## MgCdZn2Si2O8 (C2/m)
PBE+D3 results
unit cell volume: 291.6 Å³
number of atoms in the cell: 28

## TaN (P-62m)
r2SCAN results
unit cell volume (6 atoms): 68.49 Å³

## La3Ni2IrZn3 (No. 174)
PET-OMat-S (machine-learned potential) results
unit cell volume: 184.5 Å³
number of atoms in the cell: 9
volume per atom: 20.50 Å³

## 3C-GeC
PET-MAD-S 1.6+D3(BJ) (machine-learned potential) results
unit cell volume: 94.44 Å³
number of formula units Z: 4

## Sr2BiNbO6 (No. 12)
PBEsol results
unit cell volume (20 atoms): 292.2 Å³

## La2SnO (No. 15)
HSEsol results
unit cell volume (16 atoms): 438.6 Å³

## SrEuAg4Sn4 (No. 99)
SevenNet-l3i5 (machine-learned potential) results
unit cell volume: 258.2 Å³
number of formula units Z: 1

## tetragonal rutile SnO2
r2SCAN results
unit cell volume (6 atoms): 72.60 Å³
volume per atom: 12.10 Å³

## AgIn (No. 123)
PBEsol results
unit cell volume: 39.61 Å³
number of formula units Z: 1
volume per atom: 19.81 Å³

## La2NiVO6 (P4/mmm)
PBEsol results
unit cell volume: 112.7 Å³
number of formula units Z: 1
volume per atom: 11.27 Å³

## MnPtF6 (R-3)
PBE results
unit cell volume (hexagonal axes): 351.4 Å³
number of formula units Z: 3

## B1 ScN
SevenNet-l3i5 (machine-learned potential) results
unit cell volume: 91.78 Å³
number of formula units Z: 4
volume per atom: 11.47 Å³